Within the RPA on formation and cohesion (on PBEsol's orbitals), CsIO3 (space group R3m) is found to have a formation energy E$_f$ at the RPA level of -1.02 eV per atom and a cohesive energy E$_{coh}$ from ACFDT-RPA of 2.80 eV per atom. Experimentally, CsIO3 (phase not stated) has a formation enthalpy of -525.9 kJ/mol, or -1.09 eV/atom (298 K).
Within DFT-PBE, hexagonal Bi$_3$Mg$_4$ (space group P6$_3$/mmc, No. 194) is found to have an E$_{form}$ of -0.16 eV per atom.
Within DFT-r2SCAN, potarite (HgPd) is found to have an electrical resistivity of a square nanowire 8 nm wide at 300 K (r2SCAN) of 16.3 μΩ cm.
Within DFT-PBE, Cu2O (space group Pn-3m) is found to have a lowest optical phonon frequency at Γ (imaginary shown as negative) of 61.11 1/cm.